Calculated properties

Task: estimate the PET-OMAD-S (machine-learned potential) result for Hf4Ti4BiAsSb2 in No. 38 (remark: doubtful: the cell and its end members may not have kept one structure).
Answer: E_mix (ref. Hf2Ti2BiSb and Hf2Ti2AsSb, both I4mm) 26.73 meV/atom